Calculated properties

- Zr3Te2S2Se2 [Cm]: r²SCAN+rVV10 mean distance from S to its 3 nearest neighbours 2.568 Å, mean distance from Te to its 3 nearest neighbours 2.899 Å